Simulation summary

compound  space group  method  result
Ba3 Ga2 Hf1 O8  P3̄m1, #164  r2SCAN  gap slope with pressure 59.1 meV/GPa; calculated gap slope with log volume -6.31 eV; calculated least direct gap slope with log volume -5.86 eV; hydrostatic bulk modulus 107 GPa
Ga8 O8 Pt1  Fm3̄m, #225  r2SCAN  gap slope with pressure 33.0 meV/GPa; calculated gap slope with log volume -5.65 eV; calculated least direct gap slope with log volume -5.65 eV; hydrostatic bulk modulus 171 GPa
Cs2Rb2RhO4  C2/m  r2SCAN  gap slope with pressure -28.5 meV/GPa; calculated gap slope with log volume 0.82 eV; calculated least direct gap slope with log volume 0.82 eV; log moment slope with log volume 0.08; hydrostatic bulk modulus 28.7 GPa
C₁₃H₁₀NO₂P  C2, #5  r2SCAN+rVV10  gap slope with pressure -241 meV/GPa; calculated gap slope with log volume 2.39 eV; calculated least direct gap slope with log volume 2.43 eV; hydrostatic bulk modulus 9.9 GPa
Co3 Mg1 Ni1 O8  R3̄m, #166  r2SCAN+U  gap slope with pressure -35.6 meV/GPa; calculated gap slope with log volume 3.57 eV; calculated least direct gap slope with log volume 3.42 eV; log moment slope with log volume 0.80; hydrostatic bulk modulus 100 GPa
Ag1 As1 Ba1 S4  I4̄, #82  r2SCAN+rVV10  gap slope with pressure -119 meV/GPa; calculated gap slope with log volume 2.67 eV; hydrostatic bulk modulus 22.5 GPa
Ag1 Co1 H6 Rb2  P3̄m1, #164  r2SCAN  gap slope with pressure 48.8 meV/GPa; calculated gap slope with log volume -1.09 eV; calculated least direct gap slope with log volume -1.39 eV; hydrostatic bulk modulus 22.3 GPa
MnInF3  P-1  r2SCAN+U+rVV10  gap slope with pressure -171 meV/GPa; calculated gap slope with log volume 5.21 eV; log moment slope with log volume 0.01; hydrostatic bulk modulus 30.4 GPa
C23H32O6  P1  r2SCAN+rVV10  gap slope with pressure 15.5 meV/GPa; calculated gap slope with log volume -0.22 eV; calculated least direct gap slope with log volume -0.26 eV; hydrostatic bulk modulus 14.0 GPa
CsBBr4  Cmcm  r2SCAN+rVV10  gap slope with pressure -71.5 meV/GPa; calculated gap slope with log volume 0.63 eV; calculated least direct gap slope with log volume 0.63 eV; hydrostatic bulk modulus 8.9 GPa
La3MoN5  I4/mcm  r2SCAN  gap slope with pressure -12.8 meV/GPa; calculated gap slope with log volume 1.63 eV; calculated least direct gap slope with log volume 2.01 eV; hydrostatic bulk modulus 128 GPa
Br4 K2 Rb1 Tl1  P2/m, #10  r2SCAN+rVV10  gap slope with pressure -23.4 meV/GPa; calculated gap slope with log volume 0.42 eV; calculated least direct gap slope with log volume 0.33 eV; hydrostatic bulk modulus 18.2 GPa
C₅H₅BF₄KNO  Pbcm, #57  r2SCAN+rVV10  gap slope with pressure -153 meV/GPa; calculated gap slope with log volume 2.83 eV; calculated least direct gap slope with log volume 3.40 eV; hydrostatic bulk modulus 18.5 GPa
Ag1 O6 Sc1 Se2  Pnma, #62  r2SCAN  gap slope with pressure 4.0 meV/GPa; calculated gap slope with log volume -0.20 eV; calculated least direct gap slope with log volume -0.04 eV; hydrostatic bulk modulus 49.8 GPa
Bi4GeTe6S  P-3m1  r2SCAN+rVV10  gap slope with pressure -72.5 meV/GPa; calculated gap slope with log volume 2.15 eV; calculated least direct gap slope with log volume 2.15 eV; hydrostatic bulk modulus 29.7 GPa
C₆H₁₂CaO₁₂Zn  C2/c, #15  r2SCAN+rVV10  gap slope with pressure -6.4 meV/GPa; calculated gap slope with log volume 0.19 eV; calculated least direct gap slope with log volume 0.18 eV; hydrostatic bulk modulus 30.2 GPa
calcium hydroxide chloride  P6₃mc, #186  r2SCAN  gap slope with pressure 109 meV/GPa; calculated gap slope with log volume -4.86 eV; calculated least direct gap slope with log volume -4.86 eV; hydrostatic bulk modulus 44.6 GPa
C₇H₆CuIN₄  C2, #5  r2SCAN+rVV10  gap slope with pressure 48.0 meV/GPa; calculated gap slope with log volume -0.77 eV; calculated least direct gap slope with log volume -0.34 eV; hydrostatic bulk modulus 16.1 GPa
Bi3 Cr4 O12 Y1  Pm, #6  r2SCAN+U  gap slope with pressure 8.6 meV/GPa; calculated gap slope with log volume -1.68 eV; calculated least direct gap slope with log volume -2.03 eV; log moment slope with log volume 0.25; hydrostatic bulk modulus 194 GPa
Ag₂NiGaF₇ weberite  -  r2SCAN+U  gap slope with pressure -23.3 meV/GPa; calculated gap slope with log volume 2.01 eV; calculated least direct gap slope with log volume 1.89 eV; log moment slope with log volume -0.01; hydrostatic bulk modulus 86.3 GPa
Ag3 F7 Pd1  Cm, #8  r2SCAN  gap slope with pressure -17.6 meV/GPa; calculated gap slope with log volume 0.89 eV; calculated least direct gap slope with log volume 0.65 eV; hydrostatic bulk modulus 50.7 GPa
ordered FeAs₀.₅P₁.₅  Pm, #6  r2SCAN  gap slope with pressure 4.4 meV/GPa; calculated gap slope with log volume -0.77 eV; calculated least direct gap slope with log volume -1.38 eV; hydrostatic bulk modulus 174 GPa
B1 Cu1 F5  C2/c, #15  r2SCAN  gap slope with pressure -32.8 meV/GPa; calculated gap slope with log volume 0.71 eV; calculated least direct gap slope with log volume 0.75 eV; log moment slope with log volume 0.02; hydrostatic bulk modulus 21.8 GPa
CuRhS2  R3m  r2SCAN  gap slope with pressure -7.1 meV/GPa; calculated gap slope with log volume 0.84 eV; calculated least direct gap slope with log volume -1.91 eV; hydrostatic bulk modulus 118 GPa